BaSr2MnBr8 [P2/m] by r2SCAN+U+rVV10 -> unit-cell volume 423.7 Å³, number of formula units Z 1, volume per atom 35.31 Å³
Ag2InTaO5 [P4mm] by CHGNet 0.3.0 (machine-learned potential) -> volume of the conventional unit cell (9 atoms) 135.6 Å³
AlH$_3$ (aluminum hydride) [R$\bar{3}$c] by DFT-r2SCAN -> volume of the unit cell (hexagonal axes) 200.2 Å³, number of formula units Z 6
LuICl2 [C2/m] by r2SCAN+rVV10 -> unit cell volume (16 atoms) 521.1 Å³, volume per atom 32.57 Å³